r2SCAN gives the strontium osmium phosphide SrOs2P2 in I4/mmm a bulk modulus B_0 of 103 GPa.

r2SCAN predicts that ScIn3O6 in Pcca has a total magnetic moment per atom of 0.00 μB/atom.

r2SCAN predicts that Ca3Ni2Si4 in C2/m has a G of 47.4 GPa, a Young's modulus E of 119 GPa, a Poisson's ratio σ of 0.25, a D_calc of 3.28 g/cm³, a bulk modulus of elasticity of 75.1 GPa and a universal anisotropic index of 0.50.

r2SCAN predicts that ScCoRhSn in F-43m has a G of 73.9 GPa, a Young's modulus E of 190 GPa, a Poisson's ratio σ of 0.29, a D_calc of 8.50 g/cm³, a bulk modulus of elasticity of 148 GPa and a universal anisotropic index of 0.33.

r²SCAN+rVV10 predicts that C12H18N4O6U in P-1 has an elastic stiffness constant C45 of 0.5 GPa, an elastic stiffness constant C46 of 1.0 GPa and an elastic stiffness constant C56 of 1.1 GPa.

vdW-DF3-opt2 predicts that BaScSiF in P4/nmm has a Hill shear modulus of 24.06 GPa, a modulus of elasticity (Hill average) of 61.19 GPa, a single-crystal elastic constant C11 of 91.81 GPa, a single-crystal elastic constant C12 of 24.16 GPa and a single-crystal elastic constant C13 of 33.30 GPa.

r²SCAN+rVV10 predicts that ordered CdTe0.8Se0.2 in P3m1 has a heat of formation of -0.55 eV/atom.

r2SCAN gives ZnIn2GeO6 in R3 an ion-clamped dielectric constant of 4.30, an ionic part of the relative permittivity of 10.5, a refraction index of 2.07, a birefringence magnitude of 0.054, a R (below E_g) of 0.122 and an α_el of 14.0 Å³ per formula unit.

PET-MAD-S 1.6 (machine-learned potential) predicts that the cesium potassium lanthanum selenide Cs2KLa3Se6 in C2/m has a bulk modulus B_0 of 35 GPa.

r2SCAN predicts that the lanthanum chromium nitride La3CrN5 in I4/mcm has a bulk modulus B_0 of 141 GPa.

r2SCAN gives VN (vanadium nitride) in I41md an E_above_hull of 26 meV atom⁻¹, a cohesion energy of 6.06 eV/atom and a D_calc of 6.36 g/cm³. Experiment gives VN (NaCl type, Fm-3m) a cohesive energy of 6.34 eV per atom. Experiment gives VN (cubic, Fm-3m) a density of 6.11 g/cm³.

r2SCAN predicts that the Y-Ni-Pd-Ga compound Y2NiPdGa4 in Amm2 has a mean Bader effective charge Q_B of Y of 1.66 e, a mean Bader effective charge Q_B of Ni of -0.80 e, a mean Bader effective charge Q_B of Pd of -1.23 e and a mean Bader effective charge Q_B of Ga of -0.32 e.

r2SCAN predicts that Ba2Mg3Pt2 in C2/m has a reflectance at a wavelength of 450 nm of 44 %, a reflectance at a wavelength of 550 nm of 54 %, a reflectance at a wavelength of 633 nm of 57 % and a reflectance at a wavelength of 650 nm of 58 %.

HSE06 predicts that Sc on Hf's site next to a vacancy of O in HfZrO4 in Pc (an ordered alloy) has an association energy for E_F at midgap (positive means attraction) of 0.77 eV, an association energy for E_F at the CBM (positive means attraction) of -0.28 eV and an association energy for neutral defects (positive means attraction) of 3.57 eV.

r²SCAN with HSE06's shift predicts that non-crystalline Si0.515N0.485:H (34 at.% H, mass density 2.326 g cm⁻³) (remark: a learned potential made the glass; this method failed a lab check: refractive index) has an index of refraction at 633 nm of 1.982.

SCAN+rVV10 predicts that Rb2NaCaF6 in Fm-3m (at 12 GPa) has an average volume per atom of 14.0 Å³ per atom.

r2SCAN predicts that hexagonal lanthanum oxysulfide has a self-trapped hole (STH) level above E_v of 0.68 eV and a self-trapping energy of the hole polaron of 0.127 eV.

r²SCAN+U gives Suzuki-type Na6MnCl8 a heat of formation of -2.00 eV/atom.

r²SCAN+U gives Be2MnF6 in C2/c a Mn 3d orbital occupancy per atom of 5.1, a normalized first moment of the occupied Mn 3d projected density of states about the VBM of -1.60 eV, a F 2p orbital occupancy per atom of 5.6 and a normalized first moment of the occupied F 2p projected density of states about the VBM of -4.45 eV.

r²SCAN+rVV10 predicts that AgGaSiSe4 in I-4 (at 600 K) has a 100 × F_cubic/F_harmonic at classical thermal displacements of 26, a four-phonon scattering as a percentage of all scattering of heat-carrying phonons of 23 and a percentage contribution of tunneling to thermal conductivity of 11.

r2SCAN gives the strontium platinum silver nitride Sr2PtAgN in P4/mmm a free-carrier plasma frequency of 3.91 eV, a √⟨v_F²⟩ of 6.10 ×10⁵ m/s, a product of resistivity and mean free path of 20.4 ×10⁻¹⁶ Ω m², a minimum unscreened plasma frequency of 3.22 eV, a maximum plasma frequency of 4.99 eV and a resistivity × MFP along the best axis of 12.3 ×10⁻¹⁶ Ω m².

r²SCAN+rVV10 shifted to the HSE06 gap gives C13H15ClO in P-1 a refractive index n (λ → ∞) of 1.79, an ion-clamped dielectric constant of 3.21, an index of refraction at 589 nm of 1.87, a birefringence in the long-wavelength limit of 0.497, a birefringence (λ = 589 nm) of 0.641 and a direct-transition absorption onset at α = 1 × 10⁴ cm⁻¹ of 3.52 eV.

r2SCAN predicts that the (001) facet of YCrO3 (yttrium chromite) in Pnma (5.2 Å film) (remark: not the ground state) has a total magnetic moment per atom of 0.60 μB/atom.

r2SCAN predicts that the Sc-Co-Ga compound ScCoGa in P-62m has an elastic stiffness constant C11 of 163 GPa, an elastic stiffness constant C12 of 83.1 GPa, an elastic stiffness constant C13 of 85.5 GPa, an elastic stiffness constant C33 of 137 GPa and an elastic stiffness constant C44 of 69.4 GPa.

r2SCAN predicts that the titanium rhodium germanide Ti3RhGe2 in Immm has a density of states at the Fermi level of 0.78 per eV per atom.

r²SCAN+rVV10 predicts that the sodium bismuth cadmium chloride NaBiCd2Cl8 in P2/m has an average volume per atom of 25.8 Å³ per atom.

r²SCAN+rVV10 predicts that TlSrSBr in R3m has a DOS effective mass m_d* of the conduction band of 3.7 m₀, an effective DOS N_c (T = 300 K) of 1.8e+20 per cm³, an E_CB2 − E_CB1 of 0.84 eV, a hole effective mass of 0.79 m₀, a valence band DOS mass of 0.84 m₀ and a valence-band effective DOS at 300 K of 1.9e+19 per cm³.

r²SCAN+U gives Cs2Fe2O(PO4)2 in P-1 a mean Bader effective charge Q_B of Cs of 0.91 e, a mean Bader effective charge Q_B of Fe of 1.89 e, a mean Bader effective charge Q_B of P of 3.86 e and a mean Bader effective charge Q_B of O of -1.48 e.

r²SCAN+rVV10 gives the indium tin selenide InSn2Se4 in I-42d a L* of 68, an a* of 0.00, a CIELAB b* of 7 and a C* (CIELAB color) of 7.

r2SCAN predicts that the aluminum chromium selenide AlCr5Se8 in F-43m has a ratio of bulk modulus to shear modulus of 2.37, a longitudinal sound velocity of 4.86 km/s, a speed of sound (transverse waves) of 2.53 km/s, an average acoustic velocity of 2.83 km/s, a T_Debye of 304 K and a κ_L,min of 0.72 W/(m K).

PBEsol gives the Mg-Pt-Al compound MgPt5Al4 in P4/mmm (remark: without LO-TO splitting) an ω_max(Γ) of 338 cm⁻¹.

r2SCAN gives Co2ZnSi in P4/mmm a largest site-resolved magnetic moment of 0.62 Bohr magnetons, a volume magnetization μ_0M of 0.00 T, a magnitude of the spin polarisation P at the Fermi energy of 0.00 % and a FM stabilisation energy against the most favourable competing order of -13 meV per magnetic atom.